First-principles data

Task: estimate the r2SCAN+U result for Na2FeCl4 (space group Pbam).
Answer: volume of the unit cell 308.0 Å³ and number of atoms in the cell 14

Q: What does HSE give for VWB4 (space group Pmma)?
A: The unit-cell volume (12 atoms) is 98.17 Å³ and the volume per atom is 8.181 Å³.

Task: estimate the r2SCAN+SOC result for ZrNbAlC (space group P-6m2).
Answer: unit cell volume (8 atoms) 126.4 Å³

Q: What does HSE give for Y3PtNi2 (space group P4/mmm)?
A: The unit cell volume is 119.5 Å³, the number of atoms in the cell is 6 and the volume per atom is 19.92 Å³.

Task: estimate the GGA-PBEsol result for CsBiO3 (space group Pm-3m).
Answer: conventional cell volume (Z = 1) 81.87 Å³

Task: estimate the GGA-PBEsol result for Fe8CoNi (space group P3m1).
Answer: volume of the unit cell 99.42 Å³ and number of atoms in the cell 10

Task: estimate the r²SCAN result for MgH2 (space group Fm-3m).
Answer: volume of the unit cell (12 atoms) 104.6 Å³ and volume per atom 8.719 Å³

Q: What does GGA-PBE give for GeSi2O6 (space group C222)?
A: The unit-cell volume (Z = 2) is 270.6 Å³.

Task: estimate the GGA-PBE result for Mn4B3 (space group C2/c).
Answer: unit-cell volume 240.2 Å³, number of atoms in the cell 28 and volume per atom 8.580 Å³

Q: What does HSE give for AgCuAl2Se4 (space group I-42m)?
A: The conventional cell volume (Z = 2) is 372.3 Å³.

Q: What does GGA-PBEsol give for body-centered cubic Ag?
A: The unit cell volume is 33.47 Å³ and the number of atoms in the cell is 2.

Task: estimate the r²SCAN result for BaPbTaNbO6 (space group F-43m).
Answer: unit cell volume (40 atoms) 542.6 Å³

Task: estimate the r²SCAN result for ZrVO3(PO4) (space group P21/c).
Answer: conventional cell volume (40 atoms) 748.0 Å³

Task: estimate the PBE+D3(BJ) result for BiNbSe2Te2 (space group P-6m2).
Answer: conventional cell volume 150.2 Å³, number of atoms in the cell 6 and volume per atom 25.03 Å³

Task: estimate the r²SCAN result for ZnBeSi2N4 (space group Pc).
Answer: unit cell volume (16 atoms) 148.8 Å³

Task: estimate the PBEsol+D3(BJ) result for MgCd5Te6 (space group C222).
Answer: unit cell volume 801.0 Å³ and number of formula units Z 2

Q: What does AM05 give for TiNbNi2Zn2 (space group P-3m1)?
A: The cell volume V is 79.14 Å³ and the number of atoms in the cell is 6.

Task: estimate the r2SCAN+U result for Li2NiSnO4 (space group P2/m).
Answer: cell volume (Z = 1) 78.00 Å³

Task: estimate the r²SCAN result for CsAg2VSe3S (space group P1).
Answer: cell volume V 260.3 Å³, number of atoms in the cell 8 and volume per atom 32.54 Å³

Task: estimate the GGA-PBEsol result for CuHfN2 (space group P3m1).
Answer: unit-cell volume (4 atoms) 46.00 Å³ and volume per atom 11.50 Å³

Task: estimate the PET-OMat-S (machine-learned potential) result for Co2GeSi (space group Pmn21).
Answer: conventional cell volume 100.0 Å³, number of formula units Z 2 and volume per atom 12.50 Å³

Task: estimate the mBEEF result for rhombohedral BaTiO3.
Answer: unit cell volume (hexagonal axes, Z = 3) 197.4 Å³

Task: estimate the r²SCAN result for CuTl2Se (space group P4/nmm).
Answer: cell volume 200.2 Å³, number of atoms in the cell 8 and volume per atom 25.03 Å³

Task: estimate the MACE-MPA-0 (machine-learned potential) result for NiSn2 (space group I4/mcm).
Answer: unit cell volume 232.8 Å³ and number of formula units Z 4